DFT (r2SCAN) gives CdSc3N in Pm-3m (remark: without LO-TO splitting) a top optical phonon of 435 cm-1.

DFT (r2SCAN) gives Rb3MgH5 in I4/mcm (remark: without LO-TO splitting) a top optical phonon of 1363 cm-1.

PET-OMAD-S+D3(BJ) (machine-learned potential) gives CdSiN2 in I-42d (at 2 gigapascals) (remark: without LO-TO splitting) a top optical phonon of 911 cm-1.

DFT (PBEsol) predicts that ZrPd5As in P4/mmm (remark: without LO-TO splitting) has a top optical phonon of 232 cm-1.

DFT (r2SCAN) predicts that monoclinic Cu2SiS3 in Cc (uniaxial strain ∥ [001]: +3.6%, transverse dimensions constant) (remark: without LO-TO splitting) has a top optical phonon of 539 cm-1.

DFT (r2SCAN) predicts that Th2NAsO in P3m1 (+0.5% (0001) biaxial strain) (remark: without LO-TO splitting) has a top optical phonon of 491 cm-1.

PET-OMat-S (machine-learned potential) predicts that In3AlSbAs3 in Amm2 (remark: without LO-TO splitting) has a top optical phonon of 320 cm-1.

hybrid DFT (HSE06) gives MgTiCuZn in F-43m (remark: without LO-TO splitting) a top optical phonon of 286 cm-1.